Calculated properties

crystal, symmetry, theory, self-trapped electron level depth [eV], energy gain on self-trapping of an excess electron [eV]
Cu₂MgTiO₄, "P2/c, monoclinic", DFT (r2SCAN), 0.64, 0.18